Calculated properties

r²SCAN run on Cu3Pt4Mn2 in C2/m, No. 12 finished: nearest neighbours (Cu–Cu) = 2.59 Å, nearest neighbours (Pt–Cu) = 2.62 Å, nearest neighbours (Mn–Pt) = 2.67 Å
r²SCAN run on ZnAu4PdMg2 in P4/mmm, No. 123 finished: formation energy = -0.46 eV/atom
r²SCAN run on X2-scandium oxyorthosilicate finished: field gradient Vzz (Si) = 0.92 ×10²¹ V/m², field gradient's asymmetry (Si) = 0.25
r2SCAN+U+rVV10 run on VCaTlCl6 in P312, No. 149 finished: energy above hull = 45 meV/atom, density = 3.23 g/cm³, formation energy with spin-orbit coupling = -1.788 eV/atom